Simulation summary

CaPbZrHfO6 [No. 82]
functional: MACE-MPA-0+D3(BJ) (machine-learned potential)
unit cell volume: 272.5 Å³
number of atoms in the cell: 20

FeMoO4 [No. 119]
functional: r2SCAN+U
volume of the unit cell (Z = 2): 317.4 Å³

RuIr3 [No. 221]
functional: PET-MAD-S 1.6 (machine-learned potential)
unit-cell volume (Z = 1): 56.37 Å³
volume per atom: 14.09 Å³

LiPt [No. 187]
functional: DFT-r2SCAN
volume of the unit cell: 27.52 Å³
number of formula units Z: 1